Calculations on C₈H₆MoO₃ [P2₁/c, no. 14] with r2SCAN+rVV10 shifted to the HSE06 gap yield a photon energy at which the direct absorption coefficient reaches 1 μm⁻¹ of 4.48 eV, a calculated absorption onset relative to the band gap of 0.01 eV, a photon energy at which the direct absorption coefficient reaches 10 μm⁻¹ of 4.51 eV, an α_dir(589 nm) of 0.00 per μm and an ideal solar cell efficiency for a 0.5 μm thick absorber with direct absorption only of 0.0 %.

Calculations on Na₂O₃Te [P2₁/c, no. 14] with r2SCAN shifted to the HSE06 gap yield a photon energy at which the direct absorption coefficient reaches 1 μm⁻¹ of 4.49 eV, a calculated absorption onset relative to the band gap of 0.07 eV, a photon energy at which the direct absorption coefficient reaches 10 μm⁻¹ of 4.76 eV, an α_dir(589 nm) of 0.00 per μm and an ideal solar cell efficiency for a 0.5 μm thick absorber with direct absorption only of 0.0 %.

With r2SCAN+rVV10 shifted to the HSE06 gap, we obtain for K₂MgTe₂ [Ibam, no. 72] a photon energy at which the direct absorption coefficient reaches 1 μm⁻¹ of 3.44 eV, a calculated absorption onset relative to the band gap of 0.18 eV, a photon energy at which the direct absorption coefficient reaches 10 μm⁻¹ of 4.09 eV, an α_dir(589 nm) of 0.00 per μm and an ideal solar cell efficiency for a 0.5 μm thick absorber with direct absorption only of 1.4 %.

With r2SCAN+rVV10 shifted to the HSE06 gap, we obtain for C₁₇H₁₇NO₂S [P2₁, no. 4] a photon energy at which the direct absorption coefficient reaches 1 μm⁻¹ of 4.27 eV, a calculated absorption onset relative to the band gap of 0.03 eV, a photon energy at which the direct absorption coefficient reaches 10 μm⁻¹ of 4.30 eV, an α_dir(589 nm) of 0.00 per μm and an ideal solar cell efficiency for a 0.5 μm thick absorber with direct absorption only of 0.0 %.

Calculations on δ-Gd₂O₇Si₂ [Pnma, no. 62] with r2SCAN shifted to the HSE06 gap yield a photon energy at which the direct absorption coefficient reaches 1 μm⁻¹ of 7.00 eV, a calculated absorption onset relative to the band gap of 0.13 eV, a photon energy at which the direct absorption coefficient reaches 10 μm⁻¹ of 7.66 eV, an α_dir(589 nm) of 0.00 per μm and an ideal solar cell efficiency for a 0.5 μm thick absorber with direct absorption only of 0.0 %.

Calculations on Cl₆CsPbRh [P312, no. 149] with r2SCAN+rVV10 shifted to the HSE06 gap yield a photon energy at which the direct absorption coefficient reaches 1 μm⁻¹ of 3.11 eV, a calculated absorption onset relative to the band gap of 0.12 eV, a photon energy at which the direct absorption coefficient reaches 10 μm⁻¹ of 4.96 eV, an α_dir(589 nm) of 0.00 per μm and an ideal solar cell efficiency for a 0.5 μm thick absorber with direct absorption only of 2.2 %.

With r2SCAN+rVV10 shifted to the HSE06 gap, we obtain for BaEuH₂I₂ [P4mm, no. 99] a photon energy at which the direct absorption coefficient reaches 1 μm⁻¹ of 3.11 eV, a calculated absorption onset relative to the band gap of 0.25 eV, a photon energy at which the direct absorption coefficient reaches 10 μm⁻¹ of 3.99 eV, an α_dir(589 nm) of 0.00 per μm and an ideal solar cell efficiency for a 0.5 μm thick absorber with direct absorption only of 3.8 %.

Calculations on CdCl₆RbV [C2, no. 5] with r2SCAN+U+rVV10 shifted to the HSE06 gap yield a photon energy at which the direct absorption coefficient reaches 1 μm⁻¹ of 3.19 eV, a calculated absorption onset relative to the band gap of 0.13 eV, a photon energy at which the direct absorption coefficient reaches 10 μm⁻¹ of 5.44 eV, an α_dir(589 nm) of 0.00 per μm and an ideal solar cell efficiency for a 0.5 μm thick absorber with direct absorption only of 0.7 %.